DFT results

| Formula | Space group | Method | Cell volume (20 atoms) [Å³] |
|---|---|---|---|
| AlIn4PSb4 | Imm2 | HSE | 632.8 |